HgAsP (P3m1, No. 156) by r2SCAN+rVV10 => in-plane electron effective mass m*_ab 0.13 mₑ, conduction-band effective mass along c 0.32 mₑ
RbNdTe4 (P4/nbm) by r2SCAN+rVV10 => in-plane electron effective mass m*_ab 0.37 mₑ, conduction-band effective mass along c 4.9 mₑ
K₂Th(BO₃)₂ (R-3m, No. 166) by r2SCAN => in-plane electron effective mass m*_ab 0.58 mₑ, conduction-band effective mass along c 0.50 mₑ
CsCaI₂Br (P4/mmm, No. 123) by r2SCAN+rVV10 => in-plane electron effective mass m*_ab 0.42 mₑ, conduction-band effective mass along c 2.7 mₑ
Y₄Te₃S₄ (C2/m, No. 12) by r2SCAN+rVV10 => m_e* at 2° from [10−1] 0.15 mₑ, electron effective mass along the b axis 2.7 mₑ, m_e* at 2° from [101] 4.6 mₑ
Bi₄O₅I₂ (P2₁, No. 4) by r2SCAN => electron effective mass along the b axis 0.36 mₑ, m_e* at 10° from [101] 0.77 mₑ, m_e* at 6° from [10−1] 2.8 mₑ
CsRbBeI₄ (P2₁/m, No. 11) by r2SCAN+rVV10 => m_e* along [10−1] 0.33 mₑ, electron effective mass along the b axis 0.39 mₑ, m_e* at 24° from [101] 0.41 mₑ
C2H8N6O2 (Pna21) by r2SCAN+rVV10 => electron effective mass along the b axis 1.4 mₑ, conduction-band effective mass along c 3.9 mₑ, m_e* along a 5.4 mₑ
SnSO₄ (P-1, No. 2) by r2SCAN+rVV10 => m_e* at 18° from [1−10] 1.1 mₑ, m_e* at 22° from [10−1] 2.6 mₑ, m_e* at 5° from [111] 2.8 mₑ
AgMn₆(P₃O₁₀)(P₂O₇)₂ (P2₁/m, No. 11) by r2SCAN+U => m_e* at 15° from [10−1] 0.79 mₑ, m_e* at 2° from [101] 0.82 mₑ, electron effective mass along the b axis 15 mₑ
BaAgF₄ (C2/c, No. 15) by r2SCAN => m_e* at 22° from [10−1] 12 mₑ, electron effective mass along the b axis 31 mₑ, m_e* at 2° from [101] 31 mₑ
Na₃Cd₂SbS₆ (C2/m, No. 12) by r2SCAN => m_e* at 15° from [101] 0.70 mₑ, m_e* at 12° from [10−1] 1.1 mₑ, electron effective mass along the b axis 1.3 mₑ
CH₆ClNO (Pbcm, No. 57) by r2SCAN+rVV10 => conduction-band effective mass along c 0.57 mₑ, electron effective mass along the b axis 0.68 mₑ, m_e* along a 1.2 mₑ
BeAsH (Pmc21) by r2SCAN => conduction-band effective mass along c 0.097 mₑ, electron effective mass along the b axis 0.21 mₑ, m_e* along a 0.29 mₑ
K₂Mg₃Br₈ (C2/m, No. 12) by r2SCAN+rVV10 => electron effective mass along the b axis 0.34 mₑ, effective mass of electrons normal to the (100) plane 0.36 mₑ, conduction-band effective mass along c 0.37 mₑ
Tl4V2O7 (P-3m1) by r2SCAN => in-plane electron effective mass m*_ab 1.3 mₑ, conduction-band effective mass along c 8.9 mₑ
CsCdNpSe₃ (Cmcm, No. 63) by r2SCAN+rVV10 => conduction-band effective mass along c 1.4 mₑ, m_e* along a 1.5 mₑ, electron effective mass along the b axis 4.1 mₑ
C₁₂H₆Br₄O₄S (C2/c, No. 15) by r2SCAN+rVV10 => m_e* along [101] 1.3 mₑ, m_e* at 23° from [10−1] 27 mₑ, electron effective mass along the b axis 48 mₑ
LaVSe4 (P-1) by r2SCAN+rVV10 => effective mass m_n* for electrons 2° away from the a axis 1.0 mₑ, effective electron mass at 6° to the b* axis 3.0 mₑ, m_e* (7° from [001]) 20 mₑ
Sc2CrNpO8 (Cmmm) by r2SCAN => m_e* along a 15 mₑ, electron effective mass along the b axis 15 mₑ, conduction-band effective mass along c 21 mₑ
Fe₃Br₈ (C2/m, No. 12) by r2SCAN+U+rVV10 => m_e* at 16° from [101] 14 mₑ, electron effective mass along the b axis 16 mₑ
ScRuSbO6 (P42nm) by r2SCAN => in-plane electron effective mass m*_ab 3.4 mₑ, conduction-band effective mass along c 12 mₑ
C10H4Ba2O9 (C2/c) by r2SCAN+rVV10 => m_e* at 6° from [101] 0.88 mₑ, m_e* at 3° from [10−1] 12 mₑ, electron effective mass along the b axis 24 mₑ
KMnNpTe₃ (P2₁/m, No. 11) by r2SCAN+rVV10 => electron effective mass along the b axis 1.6 mₑ, m_e* (2° from [001]) 3.3 mₑ